Simulation summary

InZn₂AgPo₄ in #121, temperature: 300 by Boltzmann equation in PET-MAD, on a structure that the potential relaxed and DFT didn't (remark: without scattering by electrons) → lattice thermal conductivity κb at 300 K from BTE calculations with an ML potential 4.24 W/(m K), κL along c at 300 K (MLIP-BTE) 3.97 W/(m K)